Computed values

According to HSE06, MgTi3N (Pm-3m) has a theoretical band-gap energy of 0.0 eV. At the r²SCAN level, orthorhombic LaPS (Pnma) (at 600 K) shows a phonon frequency below which 50% of the heat is carried of 74 cm⁻¹ and a phonon frequency below which 90% of the heat is carried of 185 cm⁻¹. According to PBEsol, Sr3Ag2Zn2P4 (P-3m1) has a bulk modulus of 66 GPa. At the r²SCAN level, tetragonal CaCo2SiP (I4mm) shows a principal EFG component V_zz at the Ca site of -1.33 ×10²¹ V/m², an electric field gradient asymmetry η at the calcium nucleus of 0.13, an absolute value of eQV_zz/h at the calcium nucleus of 1.31 MHz, a highest pure quadrupole resonance frequency of calcium of 0.280 MHz, a principal EFG component V_zz at the Co site of -2.71 ×10²¹ V/m² and an electric field gradient asymmetry η at the cobalt nucleus of 0.62. According to r²SCAN, tetragonal intermetallic NbFe9Al2 (P4/mmm) has an absolute value of eQV_zz/h at the aluminum nucleus of 0.388 MHz and a highest pure quadrupole resonance frequency of aluminum of 0.117 MHz. At the r²SCAN with HSE06 band edges level, Co on Hg's site in Hg2(AsO4)F (C2/c) (site 8f at 0.15 0.39 0.84, in equilibrium with the phases into which the crystal would decompose) shows an energy of formation for net charge +2 with the electron chemical potential at the VBM of -0.94 eV, an energy of formation for net charge +1 with the electron chemical potential at the VBM of -1.01 eV and an energy of formation for net charge 0 with the electron chemical potential at the VBM of 0.38 eV. According to r²SCAN, hexagonal Hf2PN (P63/mmc) has a L* of 78, an a* (CIELAB colour) of 2, a CIE b* of 2 and a C* (CIELAB color) of 3. At the r²SCAN+rVV10 level, monoclinic intermetallic BaNiCu (P21/m) shows a mean atoms-in-molecules (AIM) basin volume for Ba of 47.1 Å³, a mean atoms-in-molecules (AIM) basin volume for Ni of 16.1 Å³ and a mean atoms-in-molecules (AIM) basin volume for Cu of 21.4 Å³. According to r²SCAN, Mg6Ir2Au (P-3m1) has a modulus of elasticity in shear of 28.4 GPa, an elastic modulus of 77.0 GPa, a Poisson ratio of 0.36, a density ρ of 7.94 g/cm3, a hydrostatic bulk modulus of 88.5 GPa and a Ranganathan–Ostoja-Starzewski anisotropy index of 7.7. At the r²SCAN level, substitutional S on the Cl site (site 2 of 2) in rhombohedral Na2AgPbCl6 (sodium silver lead chloride) (R3) (1 in 24) shows a near-Fermi-level density of states (DOS, window half-width ≈ 0.4 eV) of 0.275 states/eV per atom. At the r²SCAN with HSE06 band edges level, interstitial Pt in 4H-SiC (P63mc) (remark: further charges may be stable) shows a double donor level (2+/+) above E_v of 0.82 eV and a double donor level (2+/+) below E_c of 2.32 eV. According to r²SCAN, rhombohedral ZnBeS2 (zinc beryllium sulfide) (R3m) (at 600 K) has a phonon frequency below which 50% of the heat is carried of 71 cm⁻¹ and a phonon frequency below which 90% of the heat is carried of 205 cm⁻¹.